PBE+D3(BJ) gives ZnSn3O4 in Fmm2 a volume of the unit cell of 547.2 Å³ and a number of formula units Z of 4.
r²SCAN+rVV10 gives Sc2PtS4 in P21/c a volume of the unit cell of 255.4 Å³ and a number of formula units Z of 2.
PBEsol gives Si2CGe in P3m1 a volume of the unit cell of 59.81 Å³ and a number of atoms in the cell of 4.
PBE predicts that Rh2CsTe2 in I4/mmm has a volume of the unit cell of 283.4 Å³ and a number of formula units Z of 2.